r2SCAN+rVV10 run on LuRu2Ge2 (I4/mmm), (001) surface, another cut finished: E_surf = 1.6 J/m²
r2SCAN+rVV10 run on cubic I3InLa3 (Pm-3m) finished: calculated density = 5.62 g/cm3, decomposition energy (negative if stable) = 7 meV/atom, cohesion energy = 4.09 eV atom⁻¹, DOS at the Fermi level = 0.26 per eV per atom
DFT-r2SCAN run on LuBi2AuO4 (P4/mmm) finished: average volume per atom = 16 Å^3/atom
r2SCAN+U run on KBiTi2O6 (P4/mmm) finished: theoretical band gap Eg = 2.5 eV [measured: K0.5Bi0.5TiO3 (alloy, P4mm): optical gap = 3.01 eV (ceramic, direct, (αhν)^2 plot, UV-visible Tauc plot)]
r2SCAN+D4 run on CdAs2 (I4122), at 1.5 GPa finished: average volume per atom = 24 Å^3/atom
DFT-PBEsol run on orthorhombic CoMnNiPd (Pmmm), ε_biax = +1% in the (001) plane, all other strains zero (remark: doubtful) finished: average band velocity magnitude at EF = 2.425 10⁵ m/s
DFT-PBE run on Pd3Ga (I4/mmm) finished: calculated density = 10.70 g/cm3, decomposition energy (negative if stable) = 36 meV/atom, cohesion energy = 3.90 eV atom⁻¹, DOS at the Fermi level = 0.42 per eV per atom
PET-OMAD-S (machine-learned potential) run on LuZnSn (F-43m), on the lattice of LuAuSn finished: lowest optical-branch frequency at the BZ center (negative for an imaginary mode) = 114.7 cm⁻¹
r2SCAN+rVV10 run on CsCl (Amm2) finished: calculated density = 3.77 g/cm3, decomposition energy (negative if stable) = 35 meV/atom, cohesion energy = 3.35 eV atom⁻¹ [measured: CsCl (Pm-3m): cohesive energy = 153.1 kcal/mol; CsCl (phase not stated): density = 3.988 g/cm³ (cubic)]
VASP (PBEsol with hybrid band edges) run on Ge with 5% Si, doped with 10^20.15 cm⁻³ Ga, grown at 900 °C finished: log10 hole carrier concentration (cm-3) = 20.15, log10 of the compensating charge concentration in cm⁻³ = 14.64, μ − μ_sat = -0.346 eV
DFT-HSE06 run on triclinic Cs2O7Zr3 (P-1) finished: theoretical band gap Eg = 5.6 eV
r2SCAN+rVV10 run on triclinic AgF6Rh (P-1) finished: maximum on-site magnetic moment = 0.67 Bohr magnetons, magnetisation μ0M = 0.23 T, energy by which FM order is favored over the best competing order = 11 meV per magnetic atom
GW (G₀W₀@PBEsol) run on cubic Cl6KRbTi (F-43m), +1% axial strain in the [001] direction finished: theoretical Eg^dir = 4.692 eV
linear response in PBEsol run on tetragonal CuZr2 (I4/mcm) finished: total EPC strength = 1.56
DFT-PBEsol run on rhombohedral KLaTe2 (R-3m), ε = -3% along [1-100], all other strain components zero (remark: without LO-TO splitting) finished: highest phonon wavenumber at q = 0 (without LO–TO splitting) = 153 cm⁻¹
DFT-PBE run on MnCl2 (P-1) finished: maximum on-site magnetic moment = 4.33 Bohr magnetons, magnetisation μ0M = 0.00 T, energy by which FM order is favored over the best competing order = -44 meV per magnetic atom
PBEsol+DMFT at 600 K with a fixed double counting, paramagnetic run on orthorhombic InMnY (Imma), double counting: fixed, kelvin: 600 finished: Eg (DMFT, paramagnetic) = 0.0 eV, maximum persistent local moment μ_loc (one Cartesian component, paramagnetic DMFT) = 3.6 Bohr magnetons, maximum instantaneous local moment along a single axis (DMFT) = 3.71 Bohr magnetons
band alignment (HSE06, as a correction to r2SCAN+rVV10) run on rhombohedral F3InSn (0001) (R-3), against: Si finished: CBO with respect to Si (HSE06) = 1.83 eV, hole barrier height from Si (HSE06) = -0.24 eV, HSE06 limiting injection barrier from Si = -0.24 eV
r2SCAN+rVV10 run on TlTaSe2 (P-6m2) finished: calculated density = 9.20 g/cm3, decomposition energy (negative if stable) = 33 meV/atom, cohesion energy = 4.78 eV atom⁻¹, DOS at the Fermi level = 0.45 per eV per atom
DFT-PBEsol run on antiperovskite BPbSc3 finished: bulk elastic modulus = 85 GPa
r2SCAN+rVV10 run on tetragonal PtTe2Zn (P42/mmc) finished: calculated density = 7.91 g/cm3, decomposition energy (negative if stable) = 186 meV/atom, cohesion energy = 3.51 eV atom⁻¹
DFT-PBEsol run on Zn4SeS3 (P-43m) finished: formation enthalpy = -0.8 eV atom⁻¹
DFT-PBEsol run on PtTe (P42/mmc) finished: DOS near EF (about ±0.4 eV) = 0.188 states/eV per atom, Voigt–Reuss–Hill shear modulus = 15.55 GPa, Young's modulus (Voigt–Reuss–Hill average) = 44.27 GPa, second-order elastic constant C11 = 139.2 GPa, second-order elastic constant C12 = 35.89 GPa, second-order elastic constant C13 = 98.97 GPa
AM05 run on trigonal CNbTa (P3m1), superlattice with a 1 + 1 repeat finished: DOS near EF (about ±0.4 eV) = 0.385 states/eV per atom, intraband plasma frequency ωp (isotropic average) = 3.033 eV, intraband plasma frequency ωp (E ∥ ab) = 2.970 eV, intraband plasma frequency ωp (E ∥ c) = 3.154 eV, direction-averaged ρλ = 26.60 10⁻¹⁶ Ω m², basal-plane ρλ = 27.37 10⁻¹⁶ Ω m²
MACE-MPA-0+D3(BJ) (machine-learned potential) run on tetragonal Br2CaH2K2 (P4/mmm) finished: second-order elastic constant C11 = 45.34 GPa, second-order elastic constant C12 = 15.96 GPa, second-order elastic constant C13 = 0.72 GPa, second-order elastic constant C33 = 24.64 GPa, second-order elastic constant C44 = -0.10 GPa
DFT-r2SCAN run on triclinic P8PdW (P-1) finished: calculated density = 5.17 g/cm3, decomposition energy (negative if stable) = 253 meV/atom, cohesion energy = 3.96 eV atom⁻¹, DOS at the Fermi level = 0.23 per eV per atom
r2SCAN+U+V run on monoclinic Ag2CsF5 (C2/c), element: Ag finished: mean U_LR (r2SCAN) = 5.31 eV, average intersite interaction V with the ligands from r2SCAN linear-response theory = 1.25 eV
DFT-r2SCAN run on LaGeB (I41md) finished: average volume per atom = 19 Å^3/atom
PET-OMAD-S (machine-learned potential) run on cubic AlCu3 (Pm-3n) finished: formation enthalpy = -0.2 eV atom⁻¹ [measured: AlCu3 (phase not stated): formation enthalpy = -16.8 kcal/mol (298 K)]
DFT-r2SCAN run on rhombohedral B2Be3O6 (R3) finished: net magnetization = 0.0 μB/atom
rev-vdW-DF2 run on monoclinic NbS4W (Cm), freestanding sheet, 2 monolayers finished: cleaving energy = 0.4 J/m²
DFT-PBE run on orthorhombic Al2Ni4Sc3Si2 (Immm) finished: average volume per atom = 15 Å^3/atom